Simulation summary

PET-OMAD-S (machine-learned potential) run on Ca6PtAg (space group Amm2), +2.25% uniaxial strain along [010], other dimensions held finished: lowest optical phonon at the zone centre (negative if imaginary) = 53.79 cm⁻¹
a fit to the RPA's screening (on r2SCAN's bands) run on Mg4ZrS5 (space group P63/mmc) finished: inverse range of the screening = 1.28 Å⁻¹
r2SCAN+rVV10 run on Pm-3n Nb3Au(100) on P63/mmc Ti2AlC(0001) finished: work of separation = 4.62 J/m², shortest distance across = 2.72 Å, contact potential = -0.23 eV
r2SCAN+rVV10 shifted to the HSE06 gap run on Rb2TaSCl5 (space group I4mm, tetragonal) finished: onset of direct absorption at 1 per μm = 3.85 eV, theoretical onset above band gap = 0.55 eV, onset of direct absorption at 10 per μm = 3.93 eV, direct absorption at 589 nm = 0.00 per μm, efficiency of an ideal solar cell 0.5 μm thick by direct absorption = 0.5 %
r2SCAN+rVV10 run on Rb2VTe2S (space group P-1, triclinic) finished: volume = 36.7 Å³ per atom
r2SCAN run on Ga3SiCN3 (space group Pm), at 300 K finished: median free path (heat carriers) = 800 nm, median speed (heat carriers) = 4.6 km/s, median lifetime (heat carriers) = 150 ps
r2SCAN run on LaCu9Zn2 (space group I4_1/amd, tetragonal) finished: states at the Fermi level = 0.45 per eV per atom
r2SCAN run on HfTi2Ni3PdAs4 (space group Pm, monoclinic), at 300 K finished: frequency below which heat is carried (50%) = 46 cm-1, frequency below which heat is carried (90%) = 93 cm-1
r2SCAN+rVV10 run on SnSbBS4 (space group P21) finished: energy above hull = 0.0 meV/atom, cohesive energy = 4.01 eV/atom, density = 3.85 g/cm³, formation energy with spin-orbit coupling = -0.453 eV/atom
HSE06 run on Ca3V12O29(BO3) (space group P1, triclinic) finished: formation energy = -2.60 eV per atom
PET-MAD-S 1.6 (machine-learned potential) run on YGa (space group Cmcm, orthorhombic) finished: lowest optical phonon at the zone centre (negative if imaginary) = 94.99 cm⁻¹
r2SCAN+U run on Li7Ni5O12 (space group C2, monoclinic) finished: electron effective mass = 13.00 electron masses
AFQMC run on RbK2P (space group Fm-3m, cubic) finished: cohesive energy = 1.782 eV/atom
HSE06 with spin–orbit coupling run on In2O3 (indium oxide) (space group Pnma, orthorhombic), free carriers (electrons) finished: highest power factor over relaxation time (300 K) = 1.7 ×10¹⁰ W/(m K² s), highest power factor over relaxation time (600 K) = 4.6 ×10¹⁰ W/(m K² s), highest power factor over relaxation time (900 K) = 8.5 ×10¹⁰ W/(m K² s)
r2SCAN with spin–orbit coupling run on BiAl2Se4 (space group P4/nnc, tetragonal) finished: undoped Seebeck coefficient with scattering by density of states (900 K) = -312 μV/K
r2SCAN run on ScGaO3 (space group P6_3cm, hexagonal), at 300 K finished: frequency below which heat is carried in 100 nm grains (50%) = 110 cm-1, frequency below which heat is carried in 100 nm grains (90%) = 252 cm-1